First-principles data

Mo2O3 (dimolybdenum trioxide) (space group R-3c), at 600 kelvin
functional: r2SCAN+U
κL ∥ a (within one 100 nm grain): 7.0 W/(m K)
intragrain lattice thermal conductivity along b for a grain size of 100 nm: 7.0 W/(m K)
lattice thermal conductivity along the c axis within a single 100 nm grain: 11 W/(m K)

VRh (space group P2/m)
functional: r²SCAN
lowest zone-centre optic mode frequency (negative when imaginary): 120.7 cm-1

CsSmTe3Zn (space group Cmcm)
functional: r2SCAN+rVV10
Pugh ratio (K/G): 1.63
speed of sound (longitudinal): 2.69 km/s
transverse sound velocity: 1.56 km/s
Debye velocity: 1.73 km/s
Debye temperature: 156 K
lower limit of lattice thermal conductivity: 0.29 W/(m K)

CdGeLi2S4(120) (space group Pmn2_1)
functional: r2SCAN+rVV10
surface energy per unit area: 0.43 J/m2